Simulation summary

crystal & space group & functional & remark & result \\
\hline
Ti5FeZn4 & P4/mmm & r2SCAN & doubtful & conventional cell volume (10 atoms) 150.5 Å³ \\
Pd9InSn2 & P-3m1 & PET-OMat-S (machine-learned potential) & - & conventional cell volume (Z = 1) 197.6 Å³ \\
tetragonal MgLaBaAsO₆ & P4₂/mmc, tetragonal & r2SCAN & - & conventional cell volume (20 atoms) 239.6 Å³ \\
rhombohedral Al₅N₂As₃ & R3m, rhombohedral & HSE03 & - & conventional cell volume (hexagonal axes, Z = 3) 521.7 Å³ \\